r2SCAN+rVV10 predicts that Tl4Te3 [I-43d] has a total magnetic moment of 0.00 μB per formula unit.

AM05 predicts that V2MnIr3 [P4/mmm] (remark: another spin order may be lower) has a total magnetic moment of 2.77 μB per formula unit.

r2SCAN predicts that Mg3Ag6In [P2_1/m, no. 11] has a total magnetic moment of 0.00 μB per formula unit.

r2SCAN+rVV10 gives MgGaAt5 [P21/m] a total magnetic moment of 0.00 μB per formula unit.

r2SCAN+rVV10 gives Ba2P2TeO9 [P-1] a total magnetic moment of 0.00 μB per formula unit.

MS2 predicts that Mn2Ge [P6_3/mmc, no. 194] (remark: other calculations of this phase find no net moment) has a total magnetic moment of 3.72 μB per formula unit.

HSE06 predicts that FeNiCo16 [C2/m] (remark: another spin order may be lower) has a total magnetic moment of 34.08 μB per formula unit.

RPBE gives B2 PdMn a total magnetic moment of 0.00 μB per formula unit.

PBEsol gives FeCoPd2 [Cmmm] (remark: another spin order may be lower) a total magnetic moment of 5.73 μB per formula unit.

SOGGA11 predicts that EuScZn4 [Pmmm] (remark: another spin order may be lower) has a total magnetic moment of 6.90 μB per formula unit.

r2SCAN+rVV10 gives Gd2GePo [R-3m] a total magnetic moment of 0.00 μB per formula unit.

r2SCAN gives Tm2YCo [Pnma, no. 62] (remark: 4f moments left out; the magnetic order is undecided) a total magnetic moment of 0.00 μB per formula unit.